Al2GaN3 (I4/mmm) / r2SCAN / V/N 8.6 Å³ per atom
Rh6Nb5Zr2 (R-3m, rhombohedral) / r2SCAN / ρ 9.74 g/cm³ / cohesive energy 6.40 eV atom⁻¹ / N(E_F) 0.79 per eV per atom
LiGaGe-type ZnLiSb / r2SCAN / formation energy from the elements -0.45 eV atom⁻¹
AuK2Sb (P63/mmc, hexagonal) / r2SCAN+rVV10 / total magnetic moment per atom 0.00 μB/atom
Au2LiCsS2 (Cmme, orthorhombic) / r2SCAN+rVV10 / ρ 6.62 g/cm³ / cohesive energy 3.52 eV atom⁻¹
β-InSe, two-dimensional (2D) nanosheet, 3-layer-thick film / PET-OMat-S+D3(BJ) (machine-learned potential) / cleaving energy 0.31 J m⁻²
VTaN2 (Imm2) / PBEsol / lowest zone-centre optic mode frequency (negative when imaginary) 286.5 1/cm
ScCu4Ga (Cmmm) / r2SCAN / formation energy from the elements -0.26 eV atom⁻¹
Na2CoS2 (Ibam) / r2SCAN+rVV10 / calculated direct band gap 1.49 eV
HfLi2TeO6 (R3, rhombohedral) / r2SCANh / formation energy from the elements -2.33 eV atom⁻¹
Zn2BaF6 (P-31m, trigonal) / r2SCAN / ρ 4.56 g/cm³ / energy above the convex hull of competing phases 24 meV per atom / cohesive energy 4.26 eV atom⁻¹
Al2CoY (Cmcm, orthorhombic) / r2SCAN / ρ 4.75 g/cm³ / energy above the convex hull of competing phases 14 meV per atom / cohesive energy 4.50 eV atom⁻¹ / N(E_F) 0.74 per eV per atom